DFT results

Task: estimate the PBEsol+DMFT result for A15 V3As.
Answer: Sommerfeld constant 5.304 mJ/(mol K²)

Q: What does DFT (r2SCAN) give for SrIrAs (space group I4_1md, no. 109)?
A: The formation energy relative to the convex hull is 77 meV per atom, the cohesive energy (E_coh) is 4.75 eV/atom, the D(EF) is 0.48 per eV per atom, the γ_bare is 3.39 mJ/(mol K²), the D_calc is 8.66 g cm⁻³ and the formation energy per atom including spin-orbit coupling is -0.810 eV/atom.

Q: What does DFT (r2SCAN) give for Ca4Ag3Au (space group Pmm2)?
A: The formation energy relative to the convex hull is 1 meV per atom, the cohesive energy (E_coh) is 2.99 eV/atom, the D(EF) is 0.62 per eV per atom, the γ_bare is 11.68 mJ/(mol K²), the D_calc is 5.37 g cm⁻³ and the formation energy per atom including spin-orbit coupling is -0.447 eV/atom.

Q: What does DFT (r2SCAN) give for Er2Ni2Al (space group Immm, no. 71)?
A: The formation energy relative to the convex hull is 0.0 meV per atom, the D(EF) is 0.54 per eV per atom, the γ_bare is 6.40 mJ/(mol K²) and the D_calc is 8.84 g cm⁻³.

Q: What does PBEsol+DMFT give for Fe5Si7 (space group I4mm) (-3% biaxial strain in the (001) plane)?
A: The Sommerfeld constant is 47.48 mJ/(mol K²).

Q: What does PBEsol+DMFT give for Ti2AlN (space group P6_3/mmc, no. 194)?
A: The Sommerfeld constant is 5.616 mJ/(mol K²).
As measured, it has a Sommerfeld coefficient of 5.92 mJ/(mol K²) (MAX phase, low-temperature heat capacity).

Q: What does PBEsol+DMFT give for Zr8FeNiCo2 (space group P422)?
A: The Sommerfeld constant is 42.56 mJ/(mol K²).

Q: What does DFT (r2SCAN) give for MgZnGa4 (space group P-1, no. 2)?
A: The formation energy relative to the convex hull is 80 meV per atom, the cohesive energy (E_coh) is 2.42 eV/atom, the D(EF) is 0.25 per eV per atom, the γ_bare is 3.54 mJ/(mol K²) and the D_calc is 5.59 g cm⁻³.

Task: estimate the r2SCAN+rVV10 result for NiAuTe2 (space group R-3m).
Answer: formation energy relative to the convex hull 123 meV per atom, cohesive energy (E_coh) 3.49 eV/atom, D(EF) 0.25 per eV per atom, γ_bare 2.36 mJ/(mol K²), D_calc 8.61 g cm⁻³ and formation energy per atom including spin-orbit coupling -0.046 eV/atom

Task: estimate the r2SCAN+rVV10 result for Si–N glass (93 at.% Si and 7 at.% N, ρ = 2.336 g/cm³) (remark: a learned potential made the glass).
Answer: S_vib at T = 300 K 2.37 k_B per atom and energy of zero-point motion 63.0 meV per atom

Q: What does DFT (r2SCAN) give for Hf2Co2Ir2ZnIn (space group P-4m2, no. 115)?
A: The formation energy relative to the convex hull is 38 meV per atom, the cohesive energy (E_coh) is 5.58 eV/atom, the D(EF) is 0.26 per eV per atom, the γ_bare is 4.88 mJ/(mol K²), the D_calc is 13.92 g cm⁻³ and the formation energy per atom including spin-orbit coupling is -0.546 eV/atom.

Q: What does PBEsol+DMFT give for Ti3SiC (space group Pm-3m, no. 221)?
A: The Sommerfeld constant is 12.340 mJ/(mol K²).